{"compound": "tetragonal ZnRhLaGe2", "space_group": "No. 119", "method": "PBEsol+DMFT", "electronic specific-heat coefficient γ [mJ/(mol K²)]": 5.875}
{"compound": "Dy3Ga5O12", "space_group": "Ia-3d", "method": "a learned potential, harmonic, at constant volume, without any electrons' part, on a structure that the potential relaxed and DFT didn't", "harmonic heat capacity at 298 K by a learned potential [J/(mol K)]": 378}
{"compound": "YVF7", "space_group": "P21/c", "method": "r2SCAN+U", "Cv(50 K) [J/(mol K)]": 33.3, "Cv(100 K) [J/(mol K)]": 90.0, "Cv(200 K) [J/(mol K)]": 155.7, "Cv(298 K) [J/(mol K)]": 185.4, "Cv(600 K) [J/(mol K)]": 212.4, "Cv(1000 K) [J/(mol K)]": 220.5}
{"compound": "monoclinic SnNiLa2N", "space_group": "No. 11", "method": "r2SCAN meta-GGA", "distance to the convex hull [meV atom⁻¹]": 32, "cohesive energy [eV per atom]": 5.09, "Fermi-level density of states [per eV per atom]": 0.34, "γ_bare [mJ/(mol K²)]": 4.00, "crystallographic density Dx [g/cm³]": 6.80, "formation energy per atom including spin-orbit coupling [eV per atom]": -0.978}
{"compound": "orthorhombic NbHfCe2N5", "space_group": "No. 36", "method": "r2SCAN meta-GGA", "distance to the convex hull [meV atom⁻¹]": 37, "cohesive energy [eV per atom]": 6.60, "Fermi-level density of states [per eV per atom]": 0.18, "γ_bare [mJ/(mol K²)]": 3.87, "crystallographic density Dx [g/cm³]": 8.32, "formation energy per atom including spin-orbit coupling [eV per atom]": -1.637}
{"compound": "hexagonal TaAuS2", "space_group": "No. 187", "method": "r2SCAN meta-GGA", "Cv(50 K) [J/(mol K)]": 28.0, "Cv(100 K) [J/(mol K)]": 49.6, "Cv(200 K) [J/(mol K)]": 76.4, "Cv(298 K) [J/(mol K)]": 87.6, "Cv(600 K) [J/(mol K)]": 96.4, "Cv(1000 K) [J/(mol K)]": 98.4}
{"compound": "hexagonal InNiSc3", "space_group": "No. 194", "method": "r2SCAN meta-GGA", "distance to the convex hull [meV atom⁻¹]": 89, "cohesive energy [eV per atom]": 4.21, "Fermi-level density of states [per eV per atom]": 0.50, "γ_bare [mJ/(mol K²)]": 5.85, "crystallographic density Dx [g/cm³]": 4.82}
{"compound": "orthorhombic Zn2Au8Ag3", "space_group": "No. 65", "method": "r2SCAN meta-GGA", "distance to the convex hull [meV atom⁻¹]": 51, "cohesive energy [eV per atom]": 3.07, "Fermi-level density of states [per eV per atom]": 0.23, "γ_bare [mJ/(mol K²)]": 7.0, "crystallographic density Dx [g/cm³]": 13.92, "formation energy per atom including spin-orbit coupling [eV per atom]": -0.076}
{"compound": "orthorhombic Zn5Ir", "space_group": "No. 65", "method": "r2SCAN meta-GGA", "distance to the convex hull [meV atom⁻¹]": 67, "cohesive energy [eV per atom]": 2.58, "Fermi-level density of states [per eV per atom]": 0.28, "γ_bare [mJ/(mol K²)]": 4.02, "crystallographic density Dx [g/cm³]": 10.45, "formation energy per atom including spin-orbit coupling [eV per atom]": -0.157}
{"compound": "MgSnSe2", "space_group": "R-3m", "method": "PET-OMAD-S (machine-learned potential)", "lowest zone-centre optic mode frequency (negative when imaginary) [1/cm]": 73.10, "αV/3 (300 K) [×10⁻⁶ K⁻¹]": 22.33, "linear thermal expansion coefficient perpendicular to the c axis at 300 K [×10⁻⁶ K⁻¹]": 0.463, "c-axis coefficient of thermal expansion (CTE) at 300 K [×10⁻⁶ K⁻¹]": 66.07, "macroscopic Grüneisen parameter at 300 K": 2.233, "Cp(300 K) [J/(mol K)]": 100.80}
{"compound": "tetragonal Bi8Ni3Ca4", "space_group": "No. 115", "method": "r2SCAN+rVV10", "distance to the convex hull [meV atom⁻¹]": 66, "cohesive energy [eV per atom]": 3.38, "Fermi-level density of states [per eV per atom]": 0.60, "γ_bare [mJ/(mol K²)]": 21.1, "crystallographic density Dx [g/cm³]": 8.45, "formation energy per atom including spin-orbit coupling [eV per atom]": -0.435}
{"compound": "CsCl-type AlRh", "system": "under biaxial strain of -2% in the (111) plane", "method": "PBEsol+DMFT", "electronic specific-heat coefficient γ [mJ/(mol K²)]": 1.122}
{"compound": "BaSr2Mn2Si4O14", "space_group": "C2", "method": "r2SCAN+U", "phonon entropy at 50 K [J/(mol K)]": 25, "phonon entropy at 100 K [J/(mol K)]": 99, "phonon entropy at 200 K [J/(mol K)]": 262, "phonon entropy at 298 K [J/(mol K)]": 405, "phonon entropy at 600 K [J/(mol K)]": 727, "phonon entropy at 1000 K [J/(mol K)]": 998}
{"compound": "orthorhombic Ni6CrTi", "space_group": "No. 25", "method": "PBEsol+DMFT", "electronic specific-heat coefficient γ [mJ/(mol K²)]": 37.696}
{"compound": "Ti3Co2Ga3", "space_group": "P-62m", "method": "PBEsol+DMFT", "electronic specific-heat coefficient γ [mJ/(mol K²)]": 11.128}
{"compound": "YMnCo3B", "space_group": "P6/mmm", "method": "r2SCAN meta-GGA", "distance to the convex hull [meV atom⁻¹]": 57, "cohesive energy [eV per atom]": 4.88, "Fermi-level density of states [per eV per atom]": 0.61, "γ_bare [mJ/(mol K²)]": 8.64, "crystallographic density Dx [g/cm³]": 7.09}
{"compound": "orthorhombic IrNiZr", "space_group": "No. 74", "method": "r2SCAN meta-GGA", "distance to the convex hull [meV atom⁻¹]": 42, "cohesive energy [eV per atom]": 6.49, "Fermi-level density of states [per eV per atom]": 1.05, "γ_bare [mJ/(mol K²)]": 7.41, "crystallographic density Dx [g/cm³]": 12.43, "formation energy per atom including spin-orbit coupling [eV per atom]": -0.678}
{"compound": "tetragonal Cu3Rh2", "space_group": "No. 139", "system": "under 8 GPa pressure", "method": "PBEsol+DMFT", "electronic specific-heat coefficient γ [mJ/(mol K²)]": 26.975}
{"compound": "tetragonal ZrY2N3", "space_group": "No. 139", "method": "PET-OMAD-S (machine-learned potential)", "lowest zone-centre optic mode frequency (negative when imaginary) [1/cm]": 167.6, "αV/3 (300 K) [×10⁻⁶ K⁻¹]": 7.015, "macroscopic Grüneisen parameter at 300 K": 1.668, "Cp(300 K) [J/(mol K)]": 122.04, "absolute entropy at 298.15 K [J/(mol K)]": 118.62}
{"compound": "hexagonal BaS", "space_group": "No. 194", "method": "DFT (PBEsol)", "absolute entropy at 298.15 K [J/(mol K)]": 77.90, "observed": "BaS (cubic, Fm-3m): standard entropy 78.2 J/(mol K) (298 K)"}
{"compound": "hexagonal SnCu2La2Ge", "space_group": "No. 187", "method": "r2SCAN meta-GGA", "distance to the convex hull [meV atom⁻¹]": 18, "cohesive energy [eV per atom]": 4.49, "Fermi-level density of states [per eV per atom]": 0.25, "γ_bare [mJ/(mol K²)]": 3.48, "crystallographic density Dx [g/cm³]": 6.98, "formation energy per atom including spin-orbit coupling [eV per atom]": -0.689}
{"compound": "FrPd2Cl8", "space_group": "P2/m", "method": "r2SCAN+rVV10", "distance to the convex hull [meV atom⁻¹]": 75, "Fermi-level density of states [per eV per atom]": 0.10, "γ_bare [mJ/(mol K²)]": 2.8, "crystallographic density Dx [g/cm³]": 3.78, "formation energy per atom including spin-orbit coupling [eV per atom]": -0.908}
{"compound": "Mo2CoBe3", "space_group": "P63/mmc", "method": "r2SCAN, harmonic", "vib. entropy (298 K, r2SCAN) [J/(mol K)]": 106.2, "max. phonon frequency at q = 0 (r2SCAN, without NAC) [1/cm]": 646, "softest unstable phonon frequency calculated with the r2SCAN functional (negative, or 0 if there is none) [1/cm]": 0, "lowest Γ-point optical phonon frequency (r2SCAN, negative if imaginary) [1/cm]": 153, "average phonon frequency ⟨ω⟩ calculated with r2SCAN [1/cm]": 355, "zero-point energy (r2SCAN) [meV atom⁻¹]": 66.1}
{"compound": "tetragonal CuAgLa2O2Te2", "space_group": "No. 115", "method": "r2SCAN meta-GGA", "phonon entropy at 50 K [J/(mol K)]": 57.6, "phonon entropy at 100 K [J/(mol K)]": 133.6, "phonon entropy at 200 K [J/(mol K)]": 240.8, "phonon entropy at 298 K [J/(mol K)]": 312.8, "phonon entropy at 600 K [J/(mol K)]": 446.4, "phonon entropy at 1000 K [J/(mol K)]": 547.2}
{"compound": "tetragonal V4Ag2CaO12", "space_group": "No. 125", "method": "r2SCAN meta-GGA", "Cv(50 K) [J/(mol K)]": 80, "Cv(100 K) [J/(mol K)]": 180, "Cv(200 K) [J/(mol K)]": 296, "Cv(298 K) [J/(mol K)]": 357, "Cv(600 K) [J/(mol K)]": 431, "Cv(1000 K) [J/(mol K)]": 458}
{"compound": "a-C0.46Si0.24H0.19N0.11 (2.777 g/cm3)", "method": "r2SCAN+rVV10", "remark": "a learned potential made the glass", "vibrational entropy (300 K) [k_B per atom]": 0.861, "zero-point energy (ZPE) [meV atom⁻¹]": 162}
{"compound": "rhombohedral PtPdBr6", "space_group": "No. 148", "method": "PBEsol+DMFT", "electronic specific-heat coefficient γ [mJ/(mol K²)]": 24.680}
{"compound": "triclinic WNbS3Se", "space_group": "No. 1", "method": "PBEsol+DMFT", "electronic specific-heat coefficient γ [mJ/(mol K²)]": 5.940}
{"compound": "Ba2YCu3O7", "space_group": "Pmmm", "method": "r2SCAN meta-GGA", "phonon entropy at 50 K [J/(mol K)]": 23, "phonon entropy at 100 K [J/(mol K)]": 87, "phonon entropy at 200 K [J/(mol K)]": 217, "phonon entropy at 298 K [J/(mol K)]": 320, "phonon entropy at 600 K [J/(mol K)]": 526, "phonon entropy at 1000 K [J/(mol K)]": 688}
{"compound": "a-As20Ge15Se45Te20", "method": "r2SCAN+rVV10", "remark": "a learned potential made the glass", "vibrational entropy (300 K) [k_B per atom]": 5.12, "zero-point energy (ZPE) [meV atom⁻¹]": 25.5}
{"compound": "trigonal TiW2Se4Te2", "space_group": "No. 156", "method": "PBEsol+DMFT", "electronic specific-heat coefficient γ [mJ/(mol K²)]": 10.044}
{"compound": "orthorhombic C4H4Li2O6", "space_group": "No. 20", "method": "r2SCAN+rVV10", "Cv(50 K) [J/(mol K)]": 29, "Cv(100 K) [J/(mol K)]": 69, "Cv(200 K) [J/(mol K)]": 133, "Cv(298 K) [J/(mol K)]": 184, "Cv(600 K) [J/(mol K)]": 280, "Cv(1000 K) [J/(mol K)]": 334}